DFT results

| Crystal | Symmetry | Functional | Remark | Result | expt. |
|---|---|---|---|---|---|
| Mg14NiAlO16 | Pmmm | r²SCAN+U | - | energy above the convex hull 69 meV per atom; mass per unit volume 3.82 g/cm3 | - |
| BaO₄Tm₂ | Pnma | r2SCAN meta-GGA | 4f levels left out | energy above the convex hull 0.0 meV per atom; mass per unit volume 8.58 g/cm3 | - |
| LaRbS₄V | P1̄ | r²SCAN+rVV10 | - | energy above the convex hull 62 meV per atom; cohesive energy E_c 4.88 eV/atom; mass per unit volume 3.52 g/cm3 | - |
| beta-K2SO4-type O₄SeTl₂ | - | r2SCAN meta-GGA | - | energy above the convex hull 0.0 meV per atom; cohesive energy E_c 3.49 eV/atom; mass per unit volume 6.92 g/cm3; heat of formation with spin-orbit effects included -0.853 eV/atom | density = 6.875 g/cm³ (orthorhombic, 298 K), formation enthalpy = -635.8 kJ/mol (298.15 K, solubility measurements) |
| C₂₀H₃₄N₄O₄S₂ | P1̄ | r²SCAN+rVV10 | - | energy above the convex hull 118 meV per atom; cohesive energy E_c 4.49 eV/atom; mass per unit volume 1.36 g/cm3 | - |
| FrSbSn | P6₃mc | r²SCAN+rVV10 | - | energy above the convex hull 0.0 meV per atom; mass per unit volume 6.13 g/cm3; heat of formation with spin-orbit effects included -0.416 eV/atom | - |
| Br₈CsSc₂Tl | R3̄ | r²SCAN+rVV10 | - | energy above the convex hull 120 meV per atom; cohesive energy E_c 3.67 eV/atom; mass per unit volume 3.97 g/cm3; heat of formation with spin-orbit effects included -1.705 eV/atom | - |
| B₄O₈Po | C2/c | r2SCAN meta-GGA | - | energy above the convex hull 0.0 meV per atom; cohesive energy E_c 6.05 eV/atom; mass per unit volume 5.61 g/cm3; heat of formation with spin-orbit effects included -2.181 eV/atom | - |